DFT results

compound & space group & system & measured & theory & result \\
\hline
Ac$_{2}$SiI$_{2}$ & R$\bar{3}$m, #166 & - & - & r2SCAN+rVV10 & vibrational entropy (50 K) 49.0 J/(mol K); vibrational entropy (100 K) 110.0 J/(mol K); vibrational entropy (200 K) 187.0 J/(mol K); vibrational entropy (298 K) 234.5 J/(mol K); vibrational entropy (600 K) 320.5 J/(mol K); vibrational entropy (1000 K) 384.0 J/(mol K) \\
Sc$_{3}$InAl$_{2}$N$_{6}$ & P$\bar{3}$m1, #164 & - & - & PET-OMAD-S (machine-learned potential) & lowest optical phonon at the zone centre (negative if imaginary) 90.43 cm⁻¹; mean linear thermal expansion coefficient at 300 K 8.787 10⁻⁶/K; mean Grüneisen parameter at 300 K 1.890; heat capacity at constant pressure at 300 K 231.0 J/(mol K); entropy at 298.15 K 205.2 J/(mol K) \\
GaSbO4 & P21/c & - & - & DFT-r2SCAN & isochoric heat capacity (50 K) 10.2 J/(mol K); isochoric heat capacity (100 K) 37.8 J/(mol K); isochoric heat capacity (200 K) 81.6 J/(mol K); isochoric heat capacity (298 K) 107.4 J/(mol K); isochoric heat capacity (600 K) 136.2 J/(mol K); isochoric heat capacity (1000 K) 144.6 J/(mol K) \\
Y$_{8}$C$_{3}$NSe$_{3}$ & R$\bar{3}$m, #166 & - & - & DFT-r2SCAN & energy above hull 31 meV/atom; cohesive energy 5.90 eV/atom; states at Fermi level 0.25 per eV per atom; unenhanced Sommerfeld coefficient 8.7 mJ/(mol K²); density 5.34 g/cm³ \\
SmBr3 & Cmcm & - & - & r2SCAN+rVV10 & isochoric heat capacity (50 K) 46.4 J/(mol K); isochoric heat capacity (100 K) 78.8 J/(mol K); isochoric heat capacity (200 K) 93.6 J/(mol K); isochoric heat capacity (298 K) 96.8 J/(mol K); isochoric heat capacity (600 K) 99.2 J/(mol K); isochoric heat capacity (1000 K) 99.6 J/(mol K) \\
CsPuSF2 & Cmcm & - & - & DFT-r2SCAN & energy above hull 38 meV/atom; cohesive energy 4.74 eV/atom; states at Fermi level 0.02 per eV per atom; unenhanced Sommerfeld coefficient 0.25 mJ/(mol K²); density 6.02 g/cm³; formation energy with spin-orbit coupling -2.993 eV/atom \\
La$_{4}$RuAg & C2/c, #15 & - & - & DFT-r2SCAN & energy above hull 80 meV/atom; cohesive energy 4.35 eV/atom; states at Fermi level 1.04 per eV per atom; unenhanced Sommerfeld coefficient 14.76 mJ/(mol K²); density 6.43 g/cm³ \\
V$_{2}$O$_{3}$F & Cmcm, #63 & - & - & r2SCAN+U & isochoric heat capacity (50 K) 9.0 J/(mol K); isochoric heat capacity (100 K) 36.6 J/(mol K); isochoric heat capacity (200 K) 84.6 J/(mol K); isochoric heat capacity (298 K) 111.0 J/(mol K); isochoric heat capacity (600 K) 137.4 J/(mol K); isochoric heat capacity (1000 K) 145.2 J/(mol K) \\
DyNi4B & P6/mmm & - & - & DFT-r2SCAN & energy above hull 0.0 meV/atom; states at Fermi level 0.37 per eV per atom; unenhanced Sommerfeld coefficient 5.22 mJ/(mol K²); density 9.36 g/cm³ \\
HfMoP & P$\bar{6}$2m, #189 & at the lattice parameters of HfTiP & - & PBEsol+DMFT & electronic heat capacity coefficient γ 2.892 mJ/(mol K²) \\
2H-SiC & P6$_{3}$mc, #186 & starting from the wurtzite structure & SiC (6H, P63mc): linear thermal expansion coefficient = 4.5 10⁻⁶/K (in the basal plane, 300 to 1350 K); SiC (alpha, P63mc): heat capacity = 26 J/(mol K) (ceramic, 298 K, hot-pressed); SiC (hexagonal, P63mc): linear thermal expansion coefficient = 4.7 10⁻⁶/K (mean value, temperature range unclear); SiC (phase not stated): Grüneisen parameter = 0.76 (300 K); SiC (α, P63mc): linear thermal expansion coefficient = 4.7 10⁻⁶/K (along c) & DFT-PBEsol & lowest optical phonon at the zone centre (negative if imaginary) 253.4 cm⁻¹; mean linear thermal expansion coefficient at 300 K 2.271 10⁻⁶/K; thermal expansion coefficient across the c axis at 300 K 2.229 10⁻⁶/K; thermal expansion coefficient along the c axis at 300 K 2.354 10⁻⁶/K; mean Grüneisen parameter at 300 K 0.691; heat capacity at constant pressure at 300 K 27.34 J/(mol K) \\
B$_{2}$PN & I$\bar{4}$2d, #122 & - & - & DFT-PBEsol & heat capacity at constant pressure at 300 K 49.96 J/(mol K); entropy at 298.15 K 28.496 J/(mol K); long-wavelength refractive index (mean over directions) 2.804; birefringence (extraordinary less ordinary index) -0.007 \\
MgGaBi$_{2}$ & P4/mmm, #123 & - & - & r2SCAN+rVV10 & energy above hull 204 meV/atom; cohesive energy 2.41 eV/atom; states at Fermi level 0.54 per eV per atom; unenhanced Sommerfeld coefficient 5.12 mJ/(mol K²); density 8.24 g/cm³; formation energy with spin-orbit coupling 0.080 eV/atom \\
Sc2FeRh & P4/mmm & - & - & DFT-r2SCAN & energy above hull 123 meV/atom; cohesive energy 5.02 eV/atom; states at Fermi level 0.85 per eV per atom; unenhanced Sommerfeld coefficient 8.00 mJ/(mol K²); density 6.17 g/cm³ \\
YMn₂B₂ & No. 139 & - & - & DFT-r2SCAN & energy above hull 51 meV/atom; cohesive energy 4.98 eV/atom; states at Fermi level 0.42 per eV per atom; unenhanced Sommerfeld coefficient 4.95 mJ/(mol K²); density 5.88 g/cm³ \\
Ti2V & Cmmm & - & - & DFT-r2SCAN & energy above hull 43 meV/atom; cohesive energy 4.65 eV/atom; states at Fermi level 1.18 per eV per atom; unenhanced Sommerfeld coefficient 8.34 mJ/(mol K²); density 4.90 g/cm³ \\